Computed values

Crystal & Space group & Functional & AFQMC atomization energy per atom [eV atom⁻¹] & Fraction of the cohesive energy due to electron correlation [%] \\
\hline
CaAl$_2$O$_4$ & #11 & AFQMC on cohesion (with the RPA's size correction) & 6.21 & 30 \\
Li$_2$HgSnSe$_4$ & #121 & AFQMC on cohesion (with the RPA's size correction) & 3.014 & 41 \\
Rb$_2$LiAsO$_4$ & #36 & AFQMC on cohesion (with the RPA's size correction) & 4.15 & 44 \\
BaW2O6 & C2/m & AFQMC on cohesion (with the RPA's size correction) & 6.475 & 47 \\